First-principles data

We ran PET-MAD-S 1.6 (machine-learned potential) on LiBrF2 (R-3m) and found that its volume of the conventional unit cell (hexagonal axes) is 179.3 Å³, its number of atoms in the cell is 12 and its volume per atom is 14.94 Å³.
We ran GGA-PBE on Eu<sub>2</sub>GeS<sub>4</sub> (Ama2) and found that its volume of the conventional unit cell (28 atoms) is 701.1 Å³.
We ran r2SCAN meta-GGA on TcMn2B (Pnma) and found that its volume of the conventional unit cell (16 atoms) is 177.4 Å³.
When CsPbO<sub>4</sub>C (P1) is calculated with r2SCAN meta-GGA, the volume of the conventional unit cell (14 atoms) is 246.7 Å³.
We ran PET-MAD-S 1.6 (machine-learned potential) on Al<sub>3</sub>Mo<sub>5</sub> (I4/mcm) and found that its volume of the conventional unit cell (32 atoms) is 487.7 Å³.
When InVO4 (P-421m) is calculated with SevenNet-0 (machine-learned potential), the volume of the conventional unit cell is 142.5 Å³ and the number of atoms in the cell is 12.
When Ta<sub>2</sub>Ca<sub>3</sub>O<sub>8</sub> (I4<sub>1</sub>/a) is calculated with r2SCAN meta-GGA, the volume of the conventional unit cell (104 atoms) is 1367 Å³ and the volume per atom is 13.14 Å³.
We ran HSE06 hybrid DFT on SnHf<sub>6</sub>Si (Pm-3) and found that its volume of the conventional unit cell is 166.2 Å³ and its number of formula units Z is 1.